Q: What does r2SCAN give for ErCo4B4 (P42/nmc)?
A: The elastic constant (C11) is 444 GPa, the elastic constant (C12) is 158 GPa, the elastic constant (C13) is 117 GPa, the elastic constant (C33) is 491 GPa, the elastic constant (C44) is 75.0 GPa and the elastic constant (C66) is 153 GPa.